Computed values

hybrid DFT (HSE06) gives a neutral W vacancy in Ti2WAl (Fm-3m) (32-atom cell, from the pure elements) (remark: doubtful: it includes the strain energy of another functional's geometry) a formation energy of 1.08 eV.
r2SCAN+rVV10 gives a neutral missing germanium atom (VGe) in GeTe₂ (No. 122) (Ge-rich) a formation energy of 1.11 eV.
PET-OMat-S (machine-learned potential) gives a neutral missing gallium atom (VGa) (site 2 of 4) in InGa₄P₅ (No. 160) (30-atom cell, from the pure elements) a formation energy of 4.19 eV.
vdW-DF2 gives a neutral missing sulfur atom (VS) (site 2 of 5) in Hf₃ZrS₅Te₃ (No. 6) (24-atom cell, from the pure elements) (remark: doubtful: it includes the strain energy of another functional's geometry) a formation energy of 4.25 eV.
PET-OMAD-S (machine-learned potential) gives a neutral missing zirconium atom (VZr) in Sc₂ZrGaN (No. 123) (30-atom cell, from the pure elements) a formation energy of 1.80 eV.
DFT (PBEsol) predicts that a neutral selenium self-interstitial (Seᵢ) in Mg₂Pb₅S₄Se₃ (No. 160) (42-atom cell, from the pure elements) has a formation energy of 1.55 eV.
DFT (r2SCAN) predicts that a neutral Cu vacancy in K2CuVSe4 (Fddd) (Cu-rich) has a formation energy of 1.34 eV.
hybrid DFT (HSE06) gives a neutral silicon-on-molybdenum antisite (SiMo) (site 1 of 3) in MoSiC₂ (No. 1) (24-atom cell, from the pure elements) (remark: doubtful: it includes the strain energy of another functional's geometry) a formation energy of 0.39 eV.